Computed values

HfAu4In (C2/m) was studied in r²SCAN, where its C46 equals -1.1 GPa.